Simulation summary

HfO2 [P42/nmc] / revPBE / conventional cell volume 69.83 Å³ / number of formula units Z 2
HfV$_2$SnS$_8$ [#10] / r2SCAN+D3(BJ) / conventional cell volume (Z = 1) 242.2 Å³ / volume per atom 20.18 Å³
Ge$_2$OF$_2$ [#12] / r2SCAN+rVV10 / conventional cell volume 309.5 Å³ / number of formula units Z 4 / volume per atom 15.47 Å³
MnHf$_{29}$N$_{40}$ [#12] / DFT-r2SCAN / conventional cell volume 1820 Å³ / number of atoms in the cell 140
In2GaAlSe6 [P-6m2] / SevenNet-0 (machine-learned potential) / conventional cell volume 254.2 Å³ / number of formula units Z 1 / volume per atom 25.42 Å³
Pt3Au2Hg2Cd4 [Cmmm] / DFT-r2SCAN / conventional cell volume 405.0 Å³ / number of formula units Z 2
LaAlP$_2$ [#156] / WC / conventional cell volume 108.5 Å³ / number of atoms in the cell 4 / volume per atom 27.11 Å³
Na$_2$Mn$_3$Cl$_8$ [#12] / DFT-r2SCAN / conventional cell volume (Z = 2) 636.2 Å³ / volume per atom 24.47 Å³
zinc telluride (ZnTe) / LAK / conventional cell volume (8 atoms) 241.0 Å³
ZrTeSe4 [C2/m] / optB88-vdW / conventional cell volume 331.2 Å³ / number of atoms in the cell 12
TlInF$_2$ [#74] / DFT (LDA) / conventional cell volume 289.4 Å³ / number of formula units Z 4
diiron silicide (Fe$_2$Si) [#194] / DFT-PBEsol / conventional cell volume 64.89 Å³ / number of atoms in the cell 6 / volume per atom 10.82 Å³